First-principles data

[r2SCAN+D3(BJ)] RbLuO2 (space group P63/mmc): volume of the conventional unit cell (Z = 2) = 128.1 Å³
[rev-vdW-DF2] trigonal RbNaSn2P2 (space group P-3m1): volume of the conventional unit cell = 170.3 Å³, number of atoms in the cell = 6
[PET-OMAD-S (machine-learned potential)] hexagonal ZrRuC (space group P-62m): volume of the conventional unit cell (9 atoms) = 111.4 Å³
[rSCAN] W2RuAl (space group Cmmm): volume of the conventional unit cell = 118.7 Å³, number of formula units Z = 2
[r²SCAN] tetragonal ErPa4O10 (space group I4/m): volume of the conventional unit cell (30 atoms) = 398.4 Å³
[LDA] monoclinic SbTe2 (space group C2/m): volume of the conventional unit cell (12 atoms) = 371.7 Å³
[r2SCAN+D3] B2 ScAl: volume of the conventional unit cell = 37.54 Å³, number of atoms in the cell = 2
[r²SCAN] hexagonal HfCu2Zn3 (space group P6/mmm): volume of the conventional unit cell = 85.80 Å³, number of atoms in the cell = 6
[GFN1-xTB (tight binding)] TaNb2ZrS8 (space group P-6m2) (remark: doubtful: it relaxed to a cell whose proportions differ from the given one's by over 8%): volume of the conventional unit cell (Z = 1) = 214.8 Å³
[r²SCAN] SrScNi (space group Cmcm): volume of the conventional unit cell = 324.4 Å³, number of atoms in the cell = 12
[HSEsol+SOC] hexagonal Ti2AgCuAl2 (space group P-6m2): volume of the conventional unit cell (Z = 1) = 91.41 Å³
[r²SCAN] tetragonal ThZn3Ga (space group I4mm): volume of the conventional unit cell = 185.7 Å³, number of atoms in the cell = 10
[TM] monoclinic GaAlNP (space group Cc): volume of the conventional unit cell (16 atoms) = 238.0 Å³
[r²SCAN] orthorhombic CoPd2 (space group Pnma): volume of the conventional unit cell = 167.4 Å³, number of formula units Z = 4, volume per atom = 13.95 Å³
[r2SCANh] Ti2GeC MAX phase (space group P63/mmc): volume of the conventional unit cell (8 atoms) = 105.4 Å³
[RPBE] Heusler MnCo2Ge: volume of the conventional unit cell = 193.8 Å³, number of atoms in the cell = 16, volume per atom = 12.11 Å³
[HSE06] Zr2CuAs2 (space group P63/mmc): volume of the conventional unit cell = 178.1 Å³, number of atoms in the cell = 10
[r²SCAN] monoclinic Sc4Ni6Sn3Ge (space group Pm): volume of the conventional unit cell = 227.7 Å³, number of formula units Z = 1
[SCAN+rVV10] beta-HfNBr (space group R-3m): volume of the conventional unit cell (hexagonal axes) = 325.9 Å³, number of atoms in the cell = 18
[PET-OMat-S (machine-learned potential)] orthorhombic Mn2Fe3 (space group Fmmm): volume of the conventional unit cell = 226.0 Å³, number of formula units Z = 4, volume per atom = 11.30 Å³
[PET-OMAD-S (machine-learned potential)] monoclinic PtCu2 (space group P21/m): volume of the conventional unit cell = 76.27 Å³, number of formula units Z = 2
[MS0] orthorhombic RbSc2F7 (space group Cmmm): volume of the conventional unit cell (20 atoms) = 291.3 Å³, volume per atom = 14.57 Å³
[rSCAN] monoclinic YScSi2O7 (space group C2): volume of the conventional unit cell = 267.2 Å³, number of formula units Z = 2, volume per atom = 12.14 Å³
[r²SCAN] triclinic Cs3RbPd2Te3Se (space group P1): volume of the conventional unit cell = 366.7 Å³, number of formula units Z = 1